Calculated properties

Calculations on Pb$_{2}$TiNbO$_{6}$ (P4/mmm) with PET-OMat-S (machine-learned potential) yield a cell volume V of 132.7 Å³ and a number of formula units Z of 1.
Calculations on SnGeSb2Te5 (R3m) with rev-vdW-DF2 yield a cell volume V (hexagonal axes) of 863.8 Å³ and a number of formula units Z of 3.